Calculated properties

We ran GGA-PBEsol on Rb2TaSBr5 in I4mm and found that its conventional cell volume is 563.4 Å³ and its number of formula units Z is 2.